Computed values

In3Ga3SSe5 in Cm was studied in HSE06+D3(BJ), where its cell volume V (Z = 2) equals 610.9 Å³.